DFT-r2SCAN predicts that Ca$_{2}$SnSiTe$_{6}$ [Pnma] has a cell volume of 1465 Å³ and a number of formula units Z of 4.
DFT-PBEsol predicts that Al3NPAs [Imm2] has a cell volume of 204.6 Å³, a number of atoms in the cell of 12 and a volume per atom of 17.05 Å³.
DFT-r2SCAN gives SnGe$_{5}$Si [C2] a cell volume of 3343 Å³, a number of formula units Z of 20 and a volume per atom of 23.88 Å³.
DFT-HSE06 predicts that Ti$_{8}$Sn$_{15}$WO$_{48}$ [Cmm2] has a cell volume of 1647 Å³ and a number of atoms in the cell of 144.
DFT-r2SCAN predicts that NaLuW [P2] has a cell volume of 149.0 Å³, a number of formula units Z of 1 and a volume per atom of 12.42 Å³.
r2SCAN0 gives Na$_{2}$In$_{2}$SiS$_{6}$ [Cc] a cell volume (44 atoms) of 1100 Å³.
DFT-r2SCAN gives PrCd$_{3}$O$_{5}$ [P$\bar{6}$m2] a cell volume of 144.8 Å³ and a number of atoms in the cell of 9.
r2SCAN+D4 predicts that Pt2S3 [R-3m] has a cell volume (hexagonal axes) of 544.8 Å³ and a number of formula units Z of 6.
PBE+D3(BJ) gives NbMo$_{2}$S$_{6}$ [Cm] a cell volume (Z = 2) of 312.3 Å³.
r2SCAN+rVV10 predicts that Th2AsTe [R-3m] has a cell volume (hexagonal axes) of 349.4 Å³ and a number of formula units Z of 3.
r2SCAN+rVV10 gives indium(I) tetraiodoindate(III) [P$\bar{3}$m1] a cell volume (Z = 1) of 111.7 Å³.
OFR2 gives Hf$_{4}$VC$_{2}$N$_{3}$ [I4mm] a cell volume (20 atoms) of 224.4 Å³.